crystal & space group & functional & remark & result \\
\hline
amorphous Si89Al11 oxide & - & r²SCAN+rVV10 & a learned potential made the glass & harmonic specific heat at 500 K 0.973 J g⁻¹ K⁻¹; harmonic specific heat at 600 K 1.04 J g⁻¹ K⁻¹ \\
monoclinic Ba$_3$Si$_2$As$_4$ & C2/c & r²SCAN+SOC & The undoped crystal's own electrons and holes change the coefficient by 10 μV/K or more up to 10¹⁹ per cm³ at 900 K, and the second set's often at heavier doping and lower temperature too. Those values hang on the gap, and on giving electrons and holes the same relaxation time. r2SCAN usually makes a gap too narrow. HSE06 gives these bands a gap of 1.32 eV & undoped electrical conductivity over relaxation time along the best-conducting direction at 600 K 0.00073 ×10¹⁸ per Ω m s; undoped electrical conductivity over relaxation time along the best-conducting direction at 900 K 0.034 ×10¹⁸ per Ω m s; electrical conductivity divided by relaxation time (undoped, second-best conducting axis, 600 K) 0.00067 ×10¹⁸ per Ω m s; electrical conductivity divided by relaxation time (undoped, second-best conducting axis, 900 K) 0.032 ×10¹⁸ per Ω m s; σ/τ (no doping, third principal direction, T = 600 K) 0.00020 ×10¹⁸ per Ω m s; σ/τ (no doping, third principal direction, T = 900 K) 0.012 ×10¹⁸ per Ω m s \\
tetragonal CuZrGeAs & P4/nmm & DFT-r2SCAN & without LO-TO splitting & ω$_{max}$(Γ) 234 1/cm \\
Ni2GaAl & Fm-3m & DFT-r2SCAN & - & shortest Ni–Al bond length 2.48 angstrom; shortest Ni–Ga bond length 2.48 angstrom \\
orthorhombic PtLa$_2$Si & Amm2 & DFT-r2SCAN & - & Fermi-level density of states 0.45 per eV per atom \\
orthorhombic V$_2$AuS$_4$ & Imm2 & DFT-r2SCAN & - & magnetic moment per atom 0.00 μ_B/atom \\
monoclinic PuSc$_2$Tl$_3$Te$_6$ & C2/m & r²SCAN+rVV10 & - & convex hull distance ΔE$_{hull}$ 4 meV per atom; cohesive energy of the solid 3.91 eV per atom; theoretical density 7.28 g/cm^3; spin-orbit-corrected formation energy per atom -1.018 eV per atom \\
rhombohedral MgBiO$_3$ & R3 & DFT-r2SCAN & - & G 59 GPa; elastic modulus 152 GPa \\